Within HSE, Ni2Pd5 (I4/mmm) is found to have a calculated band gap of 0.00 eV.